Formula  Symmetry  Method  Energy width of the hyperbolic regime [eV]  C*  L*  CIELAB a*  CIE b*  Lowest plasma energy Ep over electric-field directions [eV]
Nb5Sb4  I4/m, #87  r2SCAN+rVV10  0.00  2  75  0.00  2  2.62
Sc4SbS2  Cmcm, #63  r²SCAN  0.00  12  72  0.00  12  1.79
Zr3NbC4  R-3m, #166  r²SCAN  0.00  0.0  70  0.00  0.0  4.08